DFT results

Calculations on PtBrCl (space group #2) (compare: mixture) with PBE against the same mixture yield a formation energy from competing phases (GGA-PBE) of 6 meV/atom.